Simulation summary

[r2SCAN] cubic LiHfPtGa intermetallic (space group F-43m): hole mass (harmonic mean over directions) = 0.565 m_e